DFT results

dizirconium silicide [No. 140]
functional: PET-MAD-S 1.6 (machine-learned potential)
unit cell volume (Z = 4): 235.0 Å³

Li₂MgMnO₄ [No. 12]
functional: r2SCAN+U
unit cell volume (Z = 2): 138.6 Å³